We ran r²SCAN on CaPtGaAl$_2$ in I4mm and found that its absorption cross section per unit volume of a small sphere in water from 400 to 700 nm is 19 μm²/μm³ and its absorption cross section per unit volume of a small sphere in water from 700 to 1350 nm is 5.2 μm²/μm³.
We ran r²SCAN on Hf$_6$NiAl$_2$ in P$\bar{6}$2m and found that its absorption cross section per unit volume of a small sphere in water from 400 to 700 nm is 15 μm²/μm³ and its absorption cross section per unit volume of a small sphere in water from 700 to 1350 nm is 5.8 μm²/μm³.